Simulation summary

r2SCAN+rVV10 predicts that VZrSe₄ in C2/m has a second-order elastic constant C11 of 42.0 GPa, a second-order elastic constant C12 of 15.4 GPa, a second-order elastic constant C13 of 28.9 GPa, a second-order elastic constant C22 of 98.2 GPa, a second-order elastic constant C23 of 28.9 GPa and a second-order elastic constant C33 of 77.0 GPa.
DFT-r2SCAN predicts that In₅S₅Br in Pmn2₁ has a second-order elastic constant C44 of 17.2 GPa, a second-order elastic constant C55 of 26.8 GPa and a second-order elastic constant C66 of 19.4 GPa.
DFT-r2SCAN predicts that InPd₂Pr₂ in P4/mbm has a second-order elastic constant C11 of 107 GPa, a second-order elastic constant C12 of 65.5 GPa, a second-order elastic constant C13 of 69.0 GPa, a second-order elastic constant C33 of 109 GPa, a second-order elastic constant C44 of 39.6 GPa and a second-order elastic constant C66 of 36.9 GPa.
r2SCAN+U predicts that V₇Sb₃O₂₄ in P1 has a second-order elastic constant C24 of -2.8 GPa, a second-order elastic constant C25 of -0.8 GPa, a second-order elastic constant C26 of 0.1 GPa, a second-order elastic constant C34 of -2.4 GPa, a second-order elastic constant C35 of 0.9 GPa and a second-order elastic constant C36 of 0.2 GPa.
DFT-r2SCAN predicts that FeY₂C₄ in Ibam has a second-order elastic constant C11 of 313 GPa, a second-order elastic constant C12 of 138 GPa, a second-order elastic constant C13 of 50.7 GPa, a second-order elastic constant C22 of 195 GPa, a second-order elastic constant C23 of 68.7 GPa and a second-order elastic constant C33 of 354 GPa.
r2SCAN+rVV10 predicts that AuSbSe in C2/c has a second-order elastic constant C44 of 17.3 GPa, a second-order elastic constant C55 of 22.0 GPa, a second-order elastic constant C66 of 33.3 GPa, a second-order elastic constant C15 of -0.2 GPa, a second-order elastic constant C25 of -0.4 GPa and a second-order elastic constant C35 of 2.9 GPa.
r2SCAN+rVV10 predicts that ReNClF₅ in P2₁/m has a second-order elastic constant C46 of 2.4 GPa.
DFT-r2SCAN predicts that BaSn2O3 in C2 has a second-order elastic constant C46 of 2.8 GPa.